Calculated properties

r²SCAN predicts that CeNi2Si2 (I4/mmm) has a site moments (Ce) of 0.51 μB. r²SCAN+U predicts that SrFePuO6 (strontium iron plutonium oxide) (P-31c, trigonal) has a site moments (Fe) of 3.96 μB, a site moments (Pu) of 1.21 μB and a site moments (O) of 0.05 μB. r²SCAN predicts that intermetallic Hf6InSn (Pm-3, cubic) has a site moments (Hf) of 0.06 μB. r²SCAN gives MnFe2Rh (I-4m2) a site moments (Mn) of -3.66 μB and a site moments (Rh) of 0.39 μB. r²SCAN predicts that intermetallic Mn3Ir (P63/mmc, hexagonal) has a site moments (Ir) of 0.17 μB. r²SCAN+U predicts that NpTa3O10 (Fddd) has a site moments (Np) of 1.62 μB. r²SCAN+U predicts that Cs3Ba2PuO6 (cesium barium plutonium oxide) (C2/m, monoclinic) has a site moments (Pu) of 2.83 μB. r²SCAN+U gives MgCrO3 (magnesium chromium oxide) (P-1, triclinic) a site moments (Cr) of 1.68 μB. r²SCAN predicts that YMgFe (C2/m) has a site moments (Y) of -0.19 μB and a site moments (Fe) of 2.48 μB. r²SCAN predicts that Cm(BF4)3 (P63/m, hexagonal) has a site moments (Cm) of 6.53 μB. r²SCAN+U gives TlSr2PuBr8 (thallium strontium plutonium bromide) (P2/m, monoclinic) a site moments (Pu) of 4.81 μB. r²SCAN gives Sc2MnZn (P4/mmm) a site moments (Sc) of -0.29 μB, a site moments (Mn) of 3.88 μB and a site moments (Zn) of -0.03 μB. r²SCAN predicts that intermetallic HfCrAl5 (P4/mmm, tetragonal) has a site moments (Hf) of -0.06 μB and a site moments (Cr) of 2.63 μB. r²SCAN+rVV10 gives KCdPuCl6 (potassium cadmium plutonium chloride) (P-31c, trigonal) a site moments (Pu) of 4.71 μB. r²SCAN+rVV10 predicts that Na2PaBr6 (P-31c) has a site moments (Pa) of 0.97 μB. r²SCAN+U predicts that MnNb(PO4)2 (P21/m) has a site moments (Mn) of 4.12 μB and a site moments (Nb) of -0.49 μB.